Calculated properties

compound, symmetry, system, measured, method, remark, result
L12 Ni₃Co, -, -, -, r2SCAN, -, lowest zone-center optical phonon frequency (negative if imaginary) 214.8 cm⁻¹
intermetallic NbV₃W₂, Cmmm, -, -, r2SCAN, -, position of the reflectivity dip 400 nm; minimum reflectance of the dip 54 %
In2NbBr4Cl2, C2/m, -, -, r²SCAN+rVV10, -, spacing between the uppermost valence band and the next one of like spin 1.08 eV
AlSiP, R3m, -, -, r2SCAN, -, E_f -0.44 eV per atom
strontium copper oxide (SrCu₂O₃), Pmmn, -, -, vdW-DF2, -, R at 589 nm 17.07 %; n at 589 nm 1.762; optical extinction coefficient at a wavelength of 589 nm 0.933; n at 193 nm 1.475; optical extinction coefficient at a wavelength of 193 nm 0.947
ZnTe, F-43m, "temperature: 300, grain: 20", "thermal conductivity = 0.18 W/(cm K) (300 K, lattice part)", Boltzmann equation in r²SCAN, -, "average lattice thermal conductivity at room temperature from the Boltzmann transport equation with r2SCAN 19.11 W m⁻¹ K⁻¹; lattice thermal conductivity along the least conductive direction at room temperature (BTE, r2SCAN) 19.11 W m⁻¹ K⁻¹; max/min LTC anisotropy at room temperature (DFT-r2SCAN + BTE) 1.00; r2SCAN BTE mode-averaged phonon linewidth normalized by frequency at room temperature 1.01 %; relative coherence contribution to the lattice thermal conductivity at room temperature (BTE, r2SCAN) 0.66 %; average lattice thermal conductivity at room temperature for a grain size of 20 nm (r2SCAN) 3.07 W m⁻¹ K⁻¹"
europium bismuth tungsten oxide (EuBiW₂O₉), Pnma, -, -, PBE0, -, E_f -2.20 eV per atom
Ag₂BeGeSe₄, I4̄, -, -, an optimally tuned hybrid with spin-orbit coupling, -, calculated E_gap 1.95 eV
thallium mercury uranium oxide (Tl₄HgU₃O₁₂), Im3̄m, -, -, r2SCAN, -, CBM effective mass 6.50 mₑ
vanadium ruthenium arsenide (VRuAs), F4̄3m, -, -, r²SCAN + spin-orbit coupling, "The undoped crystal's own electrons and holes change the coefficient by 10 μV/K or more up to 10¹⁹ per cm³ at 600 K and up to 10²⁰ at 900 K, and the second set's often at heavier doping and lower temperature too. Those values, of which some even have their sign reversed, hang on the gap, and on giving electrons and holes the same relaxation time. r2SCAN usually makes a gap too narrow. HSE06 gives these bands a gap of 1.08 eV", intrinsic S at room temperature -128 μV/K; intrinsic S at 600 K -47 μV/K; intrinsic S at 900 K -32 μV/K
SrCa₃Mg₄Si₈O₂₄, P2, -, -, r²SCAN+rVV10, -, E_f -3.24 eV per atom
intermetallic Ti₃FeCo₂, P4/mmm, -, -, r2SCAN, -, real part of the relative permittivity at 633 nm 11; dielectric loss factor ε″ at 633 nm wavelength 24
Bi₆O₈Se, R3̄, -, -, HSE06, -, calculated E_g^dir 3.00 eV; calculated band gap including spin-orbit coupling 2.55 eV; volumetric mass density 7.98 g/cm3; energy relative to competing phases 26 meV/atom
intermetallic Ag₇Au₂Al₂, C2/m, -, -, r2SCAN, -, E_f -0.08 eV per atom
C₄H₆N₆O₃, C2/c, pressurized to 4 GPa, -, HSE06+D3, -, distance from carbon to the furthest atom in its first coordination sphere 1.459 Å; volumetric strain -16.19 %
HfRhAu, P4/nmm, -, -, r2SCAN, -, Hf 5d electron count per atom (filled states) 2.9; centre of gravity of the occupied Hf 5d states with respect to the Fermi energy -2.69 eV; Rh 4d electron count per atom (filled states) 8.4; centre of gravity of the occupied Rh 4d states with respect to the Fermi energy -2.32 eV; Au 5d electron count per atom (filled states) 9.6; centre of gravity of the occupied Au 5d states with respect to the Fermi energy -4.78 eV